DFT results

At the r2SCAN level, InPd$_{5}$Mn$_{2}$ in Pbam, No. 55 shows a 5p orbital population per In atom (occupied states) of 2.3 and a normalized first moment of the occupied In 5p projected density of states about E$_{F}$ of -3.59 eV.
According to r2SCAN, Al$_{9}$Ir$_{3}$La$_{2}$ in Cmcm, No. 63 has a 5d orbital population per La atom (occupied states) of 2.6, a normalized first moment of the occupied La 5d projected density of states about E$_{F}$ of -2.43 eV, a 4f orbital population per La atom (occupied states) of 0.2, a normalized first moment of the occupied La 4f projected density of states about E$_{F}$ of -1.80 eV, a 5d orbital population per Ir atom (occupied states) of 8.1 and a normalized first moment of the occupied Ir 5d projected density of states about E$_{F}$ of -2.97 eV.
At the r2SCAN+rVV10 level, Na3HoEr2Te6 in C2/m shows a conduction-band effective mass along b of 0.39 m_e, a m$_{e}$* along a of 0.39 m_e and an effective electron mass along c* of 0.64 m_e.
At the HSE06 level, a substitutional N impurity at the Te site (NTe) in BiTeI in P2$_{1}$/m, No. 11 (remark: further charges may be stable) shows a (0/−) defect level above the top of the valence band of 0.05 eV and a (0/−) defect level below the bottom of the conduction band of 1.68 eV.
According to r2SCAN+rVV10, Pnma Sb2Se3(100) on Fm-3m K2PdCl6(110) has a work of separation per unit area of 0.17 J/m2, a minimum interfacial distance of 2.96 Å and an interface dipole of -1.29 eV.
According to r2SCAN+U, CoMn2SiO4 in Cm (at 300 K) has an upper cut-off frequency enclosing 50% of the integrated spectral thermal conductivity κ(ω) for 100 nm grains of 67 cm⁻¹ and an upper cut-off frequency enclosing 90% of the integrated spectral thermal conductivity κ(ω) for 100 nm grains of 182 cm⁻¹.
According to PET-OMAD-S (machine-learned potential), AgCuAl2Te4 in I-42m, #121 has a bulk modulus K of 52 GPa.
According to r2SCAN, In$_{4}$ZrSc$_{5}$ in P4/mmm, No. 123 has an ε$_{2}$^inter(0.5 eV) of 56, an ε$_{2}$^inter(0.75 eV) of 40, an ε$_{2}$^inter(1 eV) of 28, an ε$_{2}$^inter(1.25 eV) of 21, an ε$_{2}$^inter(1.5 eV) of 18 and an ε$_{2}$^inter(2 eV) of 16.
At the r2SCAN+U level, Co$_{4}$TmBaO$_{7}$ in P1, No. 1 shows a 2p orbital population per O atom (occupied states) of 5.2 and a DOS-weighted average of E − E$_{VBM}$ over occupied O 2p states of -3.32 eV.
According to r2SCAN+U+rVV10, Co2MnSc6O12 in I41/amd has a shear elastic modulus of 72 GPa and a tensile modulus of 188 GPa.
At the r2SCAN+rVV10 level, the (10-2) surface of SrPdPtAs2 in P21/c shows an electron work function of 4.50 eV.
According to r2SCAN, Ga$_{2}$Ni$_{2}$Ge in P$\bar{3}$m1, No. 164 has a Ga quadrupolar coupling constant C$_{Q}$ (absolute value) of 24.1 MHz, a highest nuclear quadrupole resonance frequency of gallium of 12.0 MHz, a V$_{zz}$ at the Ge nucleus of 14.3 ×10²¹ V/m², a η$_{Q}$(Ge) of 0.00, a Ge quadrupolar coupling constant C$_{Q}$ (absolute value) of 67.8 MHz and a highest nuclear quadrupole resonance frequency of germanium of 11.3 MHz.
According to r2SCAN, Pt$_{6}$PdRh$_{5}$ in Immm, No. 71 has a shear elastic modulus of 96.1 GPa, a tensile modulus of 253 GPa, a ν of 0.32, a mass density of 16.9 g/cm^3, a bulk modulus (K) of 229 GPa and a universal elastic anisotropy index of 0.45.
According to r2SCAN, Zr$_{2}$Hf$_{2}$C$_{3}$ in C2/m, No. 12 has a stiffness matrix element C$_{46}$ of 4.0 GPa.
According to HSE06, AlS in R3m, No. 160 has a formation energy of -1.00 eV/atom.
At the HSE06+D3 level, Sb$_{2}$Se$_{3}$ in Pnma, No. 62 shows a formation energy of -0.28 eV/atom. When it is measured, the formation enthalpy is -0.265 eV/atom (298 K, high-temperature calorimetry).
According to r2SCAN+rVV10, Y6AlTe5 in C2/m has a plasma energy of 3.61 eV, a Fermi velocity v$_{F}$ (rms) of 5.80 ×10⁵ m/s, a resistivity–mean free path product (ρλ) of 22.6 ×10⁻¹⁶ Ω m², a min. plasma freq. of 3.44 eV, a largest principal value of ω$_{p}$ of 3.71 eV and a ρλ along the most favorable axis of 20.9 ×10⁻¹⁶ Ω m².
According to r2SCAN+rVV10, BiAs$_{2}$S$_{4}$ in P1, No. 1 has a r2SCAN-BTE phonon thermal conductivity at 300 K, maximised over all directions of 0.86 W m-1 K-1.
At the r2SCAN+rVV10 with HSE06 band edges level, Fm$\bar{3}$m MgSe(100) on a F$\bar{4}$3m DyNiSb(100) substrate (remark: 4f levels left out) shows a valence band offset (MgSe relative to DyNiSb) of -2.04 eV and a conduction band offset (MgSe relative to DyNiSb) of 0.0620 eV.
According to r2SCAN, GaMnNi$_{2}$ in I4/mmm, No. 139 has a bare Drude plasma energy of 6.76 eV, a smallest principal Drude plasma energy ħω_p of 6.11 eV, an energy of the lowest-lying plasmon of 15.21 eV, a solar absorptance at zero transmittance of 40 %, a visible light transmittance of a 10 nm film of 29 % and an energy width ΔE of the hyperbolic window of 0.00 eV.
According to r2SCAN, Ni$_{2}$S$_{3}$ in R$\bar{3}$c, No. 167 has a volume-specific absorption cross-section σ$_{abs}$/V of a small sphere in H₂O (400–700 nm) of 17 μm²/μm³ and a volume-specific absorption cross-section σ$_{abs}$/V of a small sphere in H₂O (700–1350 nm) of 6.0 μm²/μm³.
At the a calculation of effective masses (r2SCAN on HSE06's structure, without spin-orbit coupling) level, low-temperature Cu$_{7}$PS$_{6}$ shows an absolute CBM offset between spin channels of 0.00 eV, a splitting between the lowest and next conduction bands at the conduction band minimum of 0.50 eV, a closest approach in energy of the top valence band to the next lower band around the VBM of 0.00 eV, a smallest principal effective mass of holes of 5.58 m_e, a highest hole effective mass in any crystal direction of 5.58 m_e and a magnitude of the exchange splitting of the valence band edge of 0.00 eV.
According to r2SCAN, TmMn2 in P63/mmc has a bare Drude plasma energy of 1.06 eV, a smallest principal Drude plasma energy ħω_p of 0.96 eV, an energy of the lowest-lying plasmon of 14.30 eV, a localized surface plasmon resonance quality factor −ε$_{1}$/ε$_{2}$ at 633 nm of 0.08, a solar absorptance at zero transmittance of 46 % and a visible light transmittance of a 10 nm film of 30 %.
At the r2SCAN+rVV10 level, Rb3LaAc2Te6 in C2/m shows a distance to the convex hull of 2 meV atom⁻¹, a cohesive energy (E$_{coh}$) of 4.21 eV/atom, a mass density of 5.31 g/cm^3 and a SOC-corrected formation energy of -1.749 eV/atom.